[r2SCAN] TiAu4Al in C2/m: average interband ε₂ between 800 and 2500 nm = 29
[r2SCAN] Ta5Ge3B in P63/mcm: average interband ε₂ between 800 and 2500 nm = 44
[r2SCAN] Ti₅C₄O in Immm, orthorhombic: average interband ε₂ between 800 and 2500 nm = 21
[r2SCAN] Nb₂CuSn in P4/mmm, tetragonal: average interband ε₂ between 800 and 2500 nm = 35
[r2SCAN] BaSrPt₂Sn₄ in Amm2, orthorhombic: average interband ε₂ between 800 and 2500 nm = 20
[r2SCAN] TiPt8Zn2 in C2/m: average interband ε₂ between 800 and 2500 nm = 54
[r2SCAN] CaAg2Sn2 in I4/mmm: average interband ε₂ between 800 and 2500 nm = 17
[r2SCAN] Ba5Rh3 in P63/mcm: average interband ε₂ between 800 and 2500 nm = 23
[r2SCAN] Ba₂Mg₃GaGe₄ in P-4m2, tetragonal: average interband ε₂ between 800 and 2500 nm = 11
[r2SCAN] Pd₈AgGe₂ in Immm, orthorhombic: average interband ε₂ between 800 and 2500 nm = 44
[r2SCAN] Hf₅Rh₆Au in Immm, orthorhombic: average interband ε₂ between 800 and 2500 nm = 29
[r2SCAN] Y6NiSe3S2 in C2/m: average interband ε₂ between 800 and 2500 nm = 23
[r2SCAN] SrCaCuGe3 in Fmmm: average interband ε₂ between 800 and 2500 nm = 14
[r2SCAN] Co₃Pt in Pmmn, orthorhombic: average interband ε₂ between 800 and 2500 nm = 44
[r2SCAN] V₄PtGa in Cmc2₁, orthorhombic: average interband ε₂ between 800 and 2500 nm = 57
[r2SCAN] IrPd₄Zn₅ in P4/mmm, tetragonal: average interband ε₂ between 800 and 2500 nm = 26